{"compound": "Pr6Ni2N (praseodymium nickel nitride)", "space_group": "#12", "method": "DFT (r2SCAN)", "formation enthalpy [eV per atom]": -0.40}
{"compound": "CaAl2P2 (calcium aluminum phosphide)", "space_group": "#194", "method": "derived from AMSET without the carriers' screening of phonons (r²SCAN's bands fitted to HSE06's, with spin-orbit coupling), and from the phonons' Boltzmann equation (r²SCAN+rVV10)", "ZT_max (n-type, T = 600 K, κph scaled from 300 K)": 0.225}
{"compound": "Bi2Si3O9", "space_group": "P63/m", "system": "Si vacancy, in the growth that favours it most", "method": "r²SCAN with HSE06 band edges", "charge-state +3 formation energy (EF at the VB maximum) [eV]": 2.51, "charge-state +1 formation energy (EF at the VB maximum) [eV]": 4.87, "charge-state 0 formation energy (EF at the VB maximum) [eV]": 5.76, "charge-state -1 formation energy (EF at the VB maximum) [eV]": 7.59, "charge-state -2 formation energy (EF at the VB maximum) [eV]": 9.56, "charge-state -3 formation energy (EF at the VB maximum) [eV]": 12.75}
{"compound": "intermetallic Sr2Pd3Bi5", "space_group": "#36", "system": "(010) face", "method": "r²SCAN+rVV10", "surface formation energy [J/m^2]": 0.68}